Computed values

| Compound | Space group | Method | Share of the heat-carrying phonons' scattering that is by four-phonon collisions at 300 K by the Boltzmann equation in HSE06 [%] | Free path beyond which half of the heat is carried at 300 K by the Boltzmann equation in HSE06 [nm] | Rise in the lattice thermal conductivity in HSE06 at 300 K with one isotope of each element [%] |
|---|---|---|---|---|---|
| Sn<sub>5</sub>Te<sub>6</sub> | R-3m, #166 | HSE06+D3 | 8.7 | 21.5 | 1.2 |